First-principles data

Calculations on Ba2Ru7O18 (barium ruthenium oxide) [P-1] with r²SCAN yield an electron effective mass of 5.60 m0.
Calculations on CsRbK2Pd2Te4 [C2] with r²SCAN (remark: doubtful) yield an electron effective mass of 0.48 m0.
Calculations on C7H7Br2N [P2_1/c] with r2SCAN+rVV10 yield an electron effective mass of 1.60 m0.
With r2SCAN+rVV10, we obtain for NH4TiOF3 [Pma2] an electron effective mass of 2.00 m0.
Calculations on NaV3O7 (sodium vanadium oxide) [C2] with r2SCAN+U yield an electron effective mass of 2.80 m0.
With GGA-PBEsol, we obtain for MgZnSe2 (magnesium zinc selenide) [R-3m] (remark: doubtful: the gap is so narrow that the bands may be inverted) an electron effective mass of 0.22 m0.
With r2SCAN+rVV10, we obtain for KGe2Se4 [Cm] an electron effective mass of 0.56 m0.
Calculations on Hg3ZnSe2STe [Cm] with HSE yield an electron effective mass of 0.04 m0.
With r2SCAN+U+rVV10, we obtain for Rb3K3MnBr8 (rubidium potassium manganese bromide) [R-3m] an electron effective mass of 0.44 m0.
With r²SCAN, we obtain for MgNbOsGa intermetallic [F-43m] an electron effective mass of 0.39 m0.
Calculations on Sc5Al3N8 (scandium aluminum nitride) [P4mm] with r²SCAN (remark: doubtful) yield an electron effective mass of 0.27 m0.
Calculations on K2CaMgP2 (potassium calcium magnesium phosphide) [Ibam] with r2SCAN+rVV10 yield an electron effective mass of 0.30 m0.
With r²SCAN, we obtain for κ-AlF3 an electron effective mass of 0.58 m0.
Calculations on SrCuPuS3 (strontium copper plutonium sulfide) [Cmcm] with r²SCAN yield an electron effective mass of 5.00 m0.
With rVV10, we obtain for C12H16CdN2S8 [C2/m] an electron effective mass of 1.54 m0.
With r2SCAN+rVV10, we obtain for C6H3Li2N3O7 [P2_1] an electron effective mass of 4.40 m0.